Computed values

Crystal & Method & S_vib at 50 K [J/(mol K)] & S_vib at 100 K [J/(mol K)] & S_vib at 200 K [J/(mol K)] & S_vib at 298 K [J/(mol K)] & S_vib at 600 K [J/(mol K)] & S_vib at 1000 K [J/(mol K)] \\
\hline
perovskite CaTcO₃ & r2SCAN meta-GGA & 3.5 & 18.5 & 58.5 & 93.5 & 169.5 & 230.5 \\